HSE06 predicts that MgCd2Te3 (Imm2) has a volume of the conventional unit cell of 417.7 Å³ and a number of atoms in the cell of 12.

r2SCAN predicts that Y5Sn3 (P6_3/mcm) has a volume of the conventional unit cell of 458.2 Å³ and a number of atoms in the cell of 16.

MACE-MPA-0 (machine-learned potential) gives Y2CoO4 (I4/mmm) a volume of the conventional unit cell of 172.2 Å³ and a number of formula units Z of 2.

r2SCAN+U predicts that Fe2MoO6 (R3m) has a volume of the conventional unit cell (hexagonal axes, Z = 6) of 740.9 Å³.

r2SCAN gives Ga3BN4 (P-43m) a volume of the conventional unit cell (Z = 1) of 78.66 Å³ and a volume per atom of 9.832 Å³.

r2SCAN+D3(BJ) predicts that C2N4O4Se3 (C2/c) has a volume of the conventional unit cell (52 atoms) of 829.4 Å³.

PBEsol predicts that K2SiCl6 (Fm-3m) has a volume of the conventional unit cell (36 atoms) of 885.5 Å³.

rVV10 predicts that P2S3 (Pmn21) has a volume of the conventional unit cell (10 atoms) of 249.6 Å³.

PBE gives PNbO4 (Cmmm) a volume of the conventional unit cell (12 atoms) of 117.8 Å³ and a volume per atom of 9.815 Å³.

r2SCAN predicts that CuVO3 (Cm) has a volume of the conventional unit cell of 145.8 Å³ and a number of formula units Z of 2.

PBEsol gives Mg3Te2Se (Immm) a volume of the conventional unit cell (Z = 2) of 286.8 Å³.

PBEsol predicts that HfTiIr2Si4 (Pm) has a volume of the conventional unit cell of 116.0 Å³ and a number of formula units Z of 1.